Q: What does r²SCAN give for Ti3In5 [No. 47] (remark: metallic, and in good metals electrons carry most of the heat)?
A: The B/G is 1.70, the longitudinal elastic wave velocity (v_l) is 4.52 km/s, the sound velocity v_T (shear mode) is 2.60 km/s, the Debye sound velocity v_D is 2.88 km/s, the Debye characteristic temperature is 316 K and the κ_min is 0.73 W/(m K).

Q: What does r²SCAN give for Hf2MoAu [P4/mmm] (remark: metallic, and in good metals electrons carry most of the heat)?
A: The B/G is 3.02, the longitudinal elastic wave velocity (v_l) is 4.00 km/s, the sound velocity v_T (shear mode) is 1.92 km/s, the Debye sound velocity v_D is 2.16 km/s, the Debye characteristic temperature is 242 K and the κ_min is 0.62 W/(m K).

Q: What does r²SCAN give for Zr3IrPd2 [Cmmm] (remark: metallic, and in good metals electrons carry most of the heat)?
A: The B/G is 6.01, the longitudinal elastic wave velocity (v_l) is 4.34 km/s, the sound velocity v_T (shear mode) is 1.60 km/s, the Debye sound velocity v_D is 1.82 km/s, the Debye characteristic temperature is 205 K and the κ_min is 0.60 W/(m K).

Task: estimate the r²SCAN result for Sc6Rh5Zn [Immm] (remark: metallic, and in good metals electrons carry most of the heat).
Answer: B/G 2.72, longitudinal elastic wave velocity (v_l) 5.38 km/s, sound velocity v_T (shear mode) 2.67 km/s, Debye sound velocity v_D 3.00 km/s, Debye characteristic temperature 348 K and κ_min 0.91 W/(m K)

Q: What does r²SCAN give for Mg2Co3Si [P63/mmc] (remark: metallic, and in good metals electrons carry most of the heat)?
A: The B/G is 1.58, the longitudinal elastic wave velocity (v_l) is 6.66 km/s, the sound velocity v_T (shear mode) is 3.91 km/s, the Debye sound velocity v_D is 4.33 km/s, the Debye characteristic temperature is 545 K and the κ_min is 1.4 W/(m K).

Q: What does r²SCAN give for FePd4In [C2/m] (remark: metallic, and in good metals electrons carry most of the heat)?
A: The B/G is 3.98, the longitudinal elastic wave velocity (v_l) is 4.48 km/s, the sound velocity v_T (shear mode) is 1.94 km/s, the Debye sound velocity v_D is 2.20 km/s, the Debye characteristic temperature is 263 K and the κ_min is 0.75 W/(m K).

Q: What does r²SCAN give for Sc4IrPd2Zn [No. 166] (remark: metallic, and in good metals electrons carry most of the heat)?
A: The B/G is 2.57, the longitudinal elastic wave velocity (v_l) is 4.87 km/s, the sound velocity v_T (shear mode) is 2.46 km/s, the Debye sound velocity v_D is 2.76 km/s, the Debye characteristic temperature is 316 K and the κ_min is 0.80 W/(m K).

Task: estimate the r2SCAN+U result for MgMnSiO4 [No. 62].
Answer: B/G 2.06, longitudinal elastic wave velocity (v_l) 7.61 km/s, sound velocity v_T (shear mode) 4.13 km/s, Debye sound velocity v_D 4.61 km/s, Debye characteristic temperature 616 K and κ_min 1.8 W/(m K)

Q: What does r2SCAN+rVV10 give for BrCl [Cmcm]?
A: The B/G is 1.75, the longitudinal elastic wave velocity (v_l) is 2.60 km/s, the sound velocity v_T (shear mode) is 1.48 km/s, the Debye sound velocity v_D is 1.65 km/s, the Debye characteristic temperature is 161 K and the κ_min is 0.33 W/(m K).

Q: What does r²SCAN give for ZnTiWO6 [P-31c]?
A: The B/G is 2.43, the longitudinal elastic wave velocity (v_l) is 6.02 km/s, the sound velocity v_T (shear mode) is 3.10 km/s, the Debye sound velocity v_D is 3.48 km/s, the Debye characteristic temperature is 467 K and the κ_min is 1.4 W/(m K).

Q: What does r²SCAN give for Hf6RuBi2 [P-62m] (remark: metallic, and in good metals electrons carry most of the heat)?
A: The B/G is 2.13, the longitudinal elastic wave velocity (v_l) is 3.85 km/s, the sound velocity v_T (shear mode) is 2.07 km/s, the Debye sound velocity v_D is 2.31 km/s, the Debye characteristic temperature is 246 K and the κ_min is 0.57 W/(m K).

Task: estimate the r²SCAN result for Ca3Mg2Au2P4 [No. 164].
Answer: B/G 1.68, longitudinal elastic wave velocity (v_l) 5.09 km/s, sound velocity v_T (shear mode) 2.93 km/s, Debye sound velocity v_D 3.26 km/s, Debye characteristic temperature 350 K and κ_min 0.80 W/(m K)

Task: estimate the r²SCAN result for LaAsS3 [Pna21].
Answer: B/G 2.32, longitudinal elastic wave velocity (v_l) 4.15 km/s, sound velocity v_T (shear mode) 2.17 km/s, Debye sound velocity v_D 2.43 km/s, Debye characteristic temperature 251 K and κ_min 0.57 W/(m K)

Task: estimate the r2SCAN+rVV10 result for Y6Si2SbTe3 [No. 12] (remark: metallic, and in good metals electrons carry most of the heat).
Answer: B/G 1.54, longitudinal elastic wave velocity (v_l) 4.78 km/s, sound velocity v_T (shear mode) 2.82 km/s, Debye sound velocity v_D 3.13 km/s, Debye characteristic temperature 307 K and κ_min 0.63 W/(m K)

Task: estimate the r2SCAN+rVV10 result for Ca2Au2Bi [Cmmm] (remark: metallic, and in good metals electrons carry most of the heat).
Answer: B/G 2.44, longitudinal elastic wave velocity (v_l) 3.11 km/s, sound velocity v_T (shear mode) 1.60 km/s, Debye sound velocity v_D 1.79 km/s, Debye characteristic temperature 183 K and κ_min 0.41 W/(m K)

Q: What does r2SCAN+rVV10 give for C6H4CuN4O2 [No. 14]?
A: The B/G is 2.74, the longitudinal elastic wave velocity (v_l) is 3.89 km/s, the sound velocity v_T (shear mode) is 1.93 km/s, the Debye sound velocity v_D is 2.17 km/s, the Debye characteristic temperature is 296 K and the κ_min is 0.91 W/(m K).

Task: estimate the r²SCAN result for monteponite (CdO).
Answer: B/G 2.79, longitudinal elastic wave velocity (v_l) 5.19 km/s, sound velocity v_T (shear mode) 2.56 km/s, Debye sound velocity v_D 2.87 km/s, Debye characteristic temperature 363 K and κ_min 1.0 W/(m K)
Experimentally, it has a Debye temperature of 255 K (NaCl structure, diffraction, divalent-ion scattering factors, X-ray Debye-Waller factors).

Q: What does r²SCAN give for ScCu2Zn10 [No. 69] (remark: metallic, and in good metals electrons carry most of the heat)?
A: The B/G is 2.09, the longitudinal elastic wave velocity (v_l) is 4.81 km/s, the sound velocity v_T (shear mode) is 2.60 km/s, the Debye sound velocity v_D is 2.90 km/s, the Debye characteristic temperature is 357 K and the κ_min is 0.95 W/(m K).

Task: estimate the r2SCAN+U result for Ba3ScMo2O9 [No. 8].
Answer: B/G 1.65, longitudinal elastic wave velocity (v_l) 6.67 km/s, sound velocity v_T (shear mode) 3.86 km/s, Debye sound velocity v_D 4.28 km/s, Debye characteristic temperature 533 K and κ_min 1.4 W/(m K)

Q: What does r²SCAN give for Ta4CuSi [No. 97] (remark: metallic, and in good metals electrons carry most of the heat)?
A: The B/G is 1.59, the longitudinal elastic wave velocity (v_l) is 5.40 km/s, the sound velocity v_T (shear mode) is 3.16 km/s, the Debye sound velocity v_D is 3.50 km/s, the Debye characteristic temperature is 414 K and the κ_min is 1.0 W/(m K).

Task: estimate the r²SCAN result for AcCuOS [No. 129].
Answer: B/G 2.13, longitudinal elastic wave velocity (v_l) 4.22 km/s, sound velocity v_T (shear mode) 2.27 km/s, Debye sound velocity v_D 2.53 km/s, Debye characteristic temperature 287 K and κ_min 0.71 W/(m K)

Task: estimate the r²SCAN result for Pd2CuSi4 [No. 166] (remark: metallic, and in good metals electrons carry most of the heat).
Answer: B/G 3.81, longitudinal elastic wave velocity (v_l) 5.61 km/s, sound velocity v_T (shear mode) 2.48 km/s, Debye sound velocity v_D 2.79 km/s, Debye characteristic temperature 336 K and κ_min 0.96 W/(m K)

Task: estimate the r²SCAN result for V6AlSb [No. 200] (remark: metallic, and in good metals electrons carry most of the heat).
Answer: B/G 3.23, longitudinal elastic wave velocity (v_l) 6.11 km/s, sound velocity v_T (shear mode) 2.86 km/s, Debye sound velocity v_D 3.22 km/s, Debye characteristic temperature 395 K and κ_min 1.1 W/(m K)

Task: estimate the r²SCAN result for Pt2ZnGa [No. 123] (remark: metallic, and in good metals electrons carry most of the heat).
Answer: B/G 2.99, longitudinal elastic wave velocity (v_l) 4.38 km/s, sound velocity v_T (shear mode) 2.11 km/s, Debye sound velocity v_D 2.37 km/s, Debye characteristic temperature 290 K and κ_min 0.81 W/(m K)

Task: estimate the r²SCAN result for Sc3TaNb2C6 [C2/m] (remark: metallic, and in good metals electrons carry most of the heat).
Answer: B/G 1.32, longitudinal elastic wave velocity (v_l) 8.40 km/s, sound velocity v_T (shear mode) 5.15 km/s, Debye sound velocity v_D 5.69 km/s, Debye characteristic temperature 745 K and κ_min 2.0 W/(m K)

Q: What does r²SCAN give for Nb12SnSb3 [No. 47] (remark: metallic, and in good metals electrons carry most of the heat)?
A: The B/G is 2.35, the longitudinal elastic wave velocity (v_l) is 5.58 km/s, the sound velocity v_T (shear mode) is 2.91 km/s, the Debye sound velocity v_D is 3.26 km/s, the Debye characteristic temperature is 367 K and the κ_min is 0.91 W/(m K).

Task: estimate the r²SCAN result for SrLa2Sc2O7 [I4/mmm].
Answer: B/G 1.95, longitudinal elastic wave velocity (v_l) 6.72 km/s, sound velocity v_T (shear mode) 3.71 km/s, Debye sound velocity v_D 4.13 km/s, Debye characteristic temperature 508 K and κ_min 1.3 W/(m K)

Task: estimate the r²SCAN result for Sc4RhAl12 [No. 229] (remark: metallic, and in good metals electrons carry most of the heat).
Answer: B/G 1.46, longitudinal elastic wave velocity (v_l) 7.42 km/s, sound velocity v_T (shear mode) 4.44 km/s, Debye sound velocity v_D 4.92 km/s, Debye characteristic temperature 567 K and κ_min 1.4 W/(m K)

Q: What does r2SCAN+U give for Sr3CaCoO6 [No. 167]?
A: The B/G is 1.68, the longitudinal elastic wave velocity (v_l) is 6.34 km/s, the sound velocity v_T (shear mode) is 3.65 km/s, the Debye sound velocity v_D is 4.05 km/s, the Debye characteristic temperature is 505 K and the κ_min is 1.3 W/(m K).

Task: estimate the r2SCAN+rVV10 result for Na2Ca3Br6Cl2 [No. 166].
Answer: B/G 2.61, longitudinal elastic wave velocity (v_l) 3.12 km/s, sound velocity v_T (shear mode) 1.57 km/s, Debye sound velocity v_D 1.76 km/s, Debye characteristic temperature 166 K and κ_min 0.35 W/(m K)

Task: estimate the r²SCAN result for Ca2Cu2Si [No. 15] (remark: metallic, and in good metals electrons carry most of the heat).
Answer: B/G 1.91, longitudinal elastic wave velocity (v_l) 5.10 km/s, sound velocity v_T (shear mode) 2.83 km/s, Debye sound velocity v_D 3.15 km/s, Debye characteristic temperature 349 K and κ_min 0.83 W/(m K)

Task: estimate the r²SCAN result for C14 NbMn2 (remark: metallic, and in good metals electrons carry most of the heat).
Answer: B/G 1.12, longitudinal elastic wave velocity (v_l) 5.66 km/s, sound velocity v_T (shear mode) 3.61 km/s, Debye sound velocity v_D 3.97 km/s, Debye characteristic temperature 483 K and κ_min 1.2 W/(m K)